Simulation summary

According to r2SCAN, the (201) surface of Ta2FeB2 (space group P4/mbm) (ending in B over Ta) has a surface formation energy of 3.22 J m-2.